Calculated properties

formula; symmetry; functional; result
NiGeSe; Pca2_1; r²SCAN; "energy above the convex hull 22 meV per atom; cohesive energy 3.99 eV per atom; DOS at the Fermi level 0.05 per eV per atom; unrenormalised electronic heat capacity coefficient 0.36 mJ/(mol K²); ρ 7.16 g/cc"
YSc3Ag4; P4/mmm; r²SCAN; "energy above the convex hull 6 meV per atom; cohesive energy 3.73 eV per atom; DOS at the Fermi level 0.68 per eV per atom; unrenormalised electronic heat capacity coefficient 12.72 mJ/(mol K²); ρ 6.52 g/cc"
RhGa2Ge; Cmcm; r²SCAN; "energy above the convex hull 138 meV per atom; cohesive energy 4.05 eV per atom; DOS at the Fermi level 0.20 per eV per atom; unrenormalised electronic heat capacity coefficient 1.88 mJ/(mol K²); ρ 8.14 g/cc"
Ba3In2Sn2; C2/m; r²SCAN; "energy above the convex hull 69 meV per atom; cohesive energy 3.19 eV per atom; DOS at the Fermi level 0.53 per eV per atom; unrenormalised electronic heat capacity coefficient 8.68 mJ/(mol K²); ρ 5.42 g/cc; energy of formation including the spin-orbit interaction -0.700 eV per atom"
BaAg6Sn6; Immm; r²SCAN; "energy above the convex hull 83 meV per atom; cohesive energy 3.07 eV per atom; DOS at the Fermi level 0.32 per eV per atom; unrenormalised electronic heat capacity coefficient 9.9 mJ/(mol K²); ρ 8.30 g/cc; energy of formation including the spin-orbit interaction -0.085 eV per atom"
La2YCu2Ga2; R-3m; r²SCAN; "energy above the convex hull 44 meV per atom; cohesive energy 4.09 eV per atom; DOS at the Fermi level 0.58 per eV per atom; unrenormalised electronic heat capacity coefficient 9.59 mJ/(mol K²); ρ 6.88 g/cc"
Ir2ZnSi; Cmcm; r²SCAN; "energy above the convex hull 84 meV per atom; cohesive energy 5.55 eV per atom; DOS at the Fermi level 0.45 per eV per atom; unrenormalised electronic heat capacity coefficient 4.20 mJ/(mol K²); ρ 14.48 g/cc; energy of formation including the spin-orbit interaction -0.429 eV per atom"
MgNi2O4; Cm; r²SCAN+U; "energy above the convex hull 55 meV per atom; DOS at the Fermi level 0.10 per eV per atom; unrenormalised electronic heat capacity coefficient 1.61 mJ/(mol K²); ρ 4.93 g/cc"
Ca2Al7; R-3m; r²SCAN; "energy above the convex hull 23 meV per atom; cohesive energy 3.48 eV per atom; DOS at the Fermi level 0.40 per eV per atom; unrenormalised electronic heat capacity coefficient 8.55 mJ/(mol K²); ρ 2.46 g/cc"
Y7CoSe5; Cmc2_1; r²SCAN; "energy above the convex hull 49 meV per atom; cohesive energy 5.12 eV per atom; DOS at the Fermi level 0.40 per eV per atom; unrenormalised electronic heat capacity coefficient 12.2 mJ/(mol K²); ρ 5.54 g/cc"
Pd4Au3In4; Immm; r²SCAN; "energy above the convex hull 48 meV per atom; cohesive energy 3.69 eV per atom; DOS at the Fermi level 0.28 per eV per atom; unrenormalised electronic heat capacity coefficient 7.3 mJ/(mol K²); ρ 12.16 g/cc; energy of formation including the spin-orbit interaction -0.395 eV per atom"
Mg2Ru2In; Cmmm; r²SCAN; "energy above the convex hull 90 meV per atom; cohesive energy 3.75 eV per atom; DOS at the Fermi level 0.35 per eV per atom; unrenormalised electronic heat capacity coefficient 4.10 mJ/(mol K²); ρ 6.66 g/cc"
BaSrAu2P2; P-3m1; r²SCAN; "energy above the convex hull 1 meV per atom; cohesive energy 3.95 eV per atom; DOS at the Fermi level 0.08 per eV per atom; unrenormalised electronic heat capacity coefficient 1.08 mJ/(mol K²); ρ 7.71 g/cc; energy of formation including the spin-orbit interaction -1.054 eV per atom"
La2Mg4CoPd; Amm2; r²SCAN; "energy above the convex hull 58 meV per atom; cohesive energy 3.21 eV per atom; DOS at the Fermi level 0.51 per eV per atom; unrenormalised electronic heat capacity coefficient 9.60 mJ/(mol K²); ρ 4.76 g/cc"
PdGeTe4; P2/m; r²SCAN+rVV10; "energy above the convex hull 23 meV per atom; cohesive energy 3.26 eV per atom; DOS at the Fermi level 0.42 per eV per atom; unrenormalised electronic heat capacity coefficient 5.88 mJ/(mol K²); ρ 7.47 g/cc; energy of formation including the spin-orbit interaction -0.172 eV per atom"
Sc12Cr5C15; P-62m; r²SCAN; "energy above the convex hull 102 meV per atom; cohesive energy 6.06 eV per atom; DOS at the Fermi level 0.26 per eV per atom; unrenormalised electronic heat capacity coefficient 19.2 mJ/(mol K²); ρ 3.94 g/cc"
Sr2Pd3Ge5; Ibam; r²SCAN; "energy above the convex hull 2 meV per atom; cohesive energy 4.17 eV per atom; DOS at the Fermi level 0.34 per eV per atom; unrenormalised electronic heat capacity coefficient 8.1 mJ/(mol K²); ρ 7.17 g/cc"
Ti2CAs; P6_3/mmc; r²SCAN; "energy above the convex hull 14 meV per atom; cohesive energy 5.97 eV per atom; DOS at the Fermi level 0.64 per eV per atom; unrenormalised electronic heat capacity coefficient 6.04 mJ/(mol K²); ρ 5.72 g/cc"
SrWNiP2; I-4m2; r²SCAN; "energy above the convex hull 41 meV per atom; cohesive energy 4.97 eV per atom; DOS at the Fermi level 0.43 per eV per atom; unrenormalised electronic heat capacity coefficient 5.05 mJ/(mol K²); ρ 6.99 g/cc; energy of formation including the spin-orbit interaction -0.727 eV per atom"
WIr5Ga4; P4/mmm; r²SCAN; "energy above the convex hull 66 meV per atom; cohesive energy 5.89 eV per atom; DOS at the Fermi level 0.34 per eV per atom; unrenormalised electronic heat capacity coefficient 7.9 mJ/(mol K²); ρ 16.82 g/cc; energy of formation including the spin-orbit interaction -0.372 eV per atom"
CuPSe; Pnma; r²SCAN; "energy above the convex hull 6 meV per atom; cohesive energy 3.45 eV per atom; DOS at the Fermi level 0.18 per eV per atom; unrenormalised electronic heat capacity coefficient 1.29 mJ/(mol K²); ρ 4.97 g/cc"
SrPtCu4; P-6m2; r²SCAN; "energy above the convex hull 39 meV per atom; cohesive energy 4.10 eV per atom; DOS at the Fermi level 0.25 per eV per atom; unrenormalised electronic heat capacity coefficient 3.48 mJ/(mol K²); ρ 9.15 g/cc; energy of formation including the spin-orbit interaction -0.249 eV per atom"
PrCo2B2; I4/mmm; r²SCAN; "energy above the convex hull 0.0 meV per atom; DOS at the Fermi level 0.38 per eV per atom; unrenormalised electronic heat capacity coefficient 4.45 mJ/(mol K²); ρ 7.23 g/cc"
SrRh2Al2; P4/nmm; r²SCAN; "energy above the convex hull 146 meV per atom; cohesive energy 4.76 eV per atom; DOS at the Fermi level 0.42 per eV per atom; unrenormalised electronic heat capacity coefficient 4.95 mJ/(mol K²); ρ 6.06 g/cc"